## SmLiP4O12 (C2/c)
r²SCAN results
remark: 4f levels left out
energy above hull: 0.0 meV/atom
density: 3.48 g/cm³

## ThLiBr5 (C2/c)
r2SCAN+rVV10 results
theoretical least direct gap: 4.16 eV
theoretical band gap with spin-orbit coupling: 4.00 eV

## MoUMg2O6 (R3)
r2SCAN+U results
mean Bader basin volume (Mg): 4.8 Å³
mean Bader basin volume (U): 15.4 Å³
mean Bader basin volume (Mo): 12.7 Å³
mean Bader basin volume (O): 13.7 Å³

## Pt2MgSc2 (Immm)
r²SCAN results
shear modulus: 40.8 GPa
Young's modulus: 110 GPa
Poisson ratio: 0.35
density: 8.90 g/cm³
hydrostatic bulk modulus: 119 GPa
universal anisotropy index: 1.1

## C9H7Cl2NO (P-1)
r2SCAN+rVV10 results
electron density of states mass: 2.8 m_e
effective density of conduction states at 300 K: 1.2e+20 per cm³
distance to the next conduction band: 0.27 eV
hole mass: 5.0 m_e
hole density of states mass: 5.8 m_e
effective density of valence states at 300 K: 3.5e+20 per cm³

## Sr3NiRhO6 (R-3c)
r²SCAN results
magnetisation: 0.080 T
spin polarisation at Fermi level: 100 %

## BaCuSiGe2 (I4mm)
r²SCAN results
volume: 20.4 Å³/atom

## Ga2Pt2YLa (P-3m1)
r²SCAN results
states at the Fermi level: 0.68 per eV per atom

## theta-Al2O3, N–N complex (N_O–N_O)
HSE06 results
remark: shallow levels aren't counted
highest stable charge: 3 e
lowest stable charge: -2 e

## MoSi2-type Al2Os
r²SCAN results
theoretical band gap: 0.46 eV

## Hg3ZnS3Te (Pm)
SevenNet-0 (machine-learned potential) results
volume: 27.7 Å³/atom

## PbYCuSe2S (Cmcm)
r²SCAN results
hole mass (along a): 1.2 m_e
hole mass (along b): 1.7 m_e
hole mass (along c): 4.3 m_e

## Zr2Ca3O7 (Cmc2_1)
r2SCAN+rVV10 results
shear modulus: 74 GPa
Young's modulus: 190 GPa

## Bi2Pb6Se2S7 (R-3m)
r2SCAN+rVV10 results
field gradient Vzz (Bi): -0.16 ×10²¹ V/m²
field gradient's asymmetry (Bi): 0.00
quadrupole coupling size (Bi): 1.64 MHz
highest NQR line (Bi): 0.273 MHz
field gradient Vzz (Se): -4.79 ×10²¹ V/m²
field gradient's asymmetry (Se): 0.00

## SrCu2Sn2 (C2/m), +2% uniaxial strain along [001], other dimensions held
PET-MAD-S 1.6 (machine-learned potential) results
lowest optical phonon at the zone centre (negative if imaginary): 74.86 cm⁻¹

## CoGeB2O6 (R-3), evaluated at temperature T = 600 K
r2SCAN+U results
lattice thermal conductivity within one 100 nm grain (a): 7.8 W/(m K)
lattice thermal conductivity within one 100 nm grain (b): 7.8 W/(m K)
lattice thermal conductivity within one 100 nm grain (c): 4.9 W/(m K)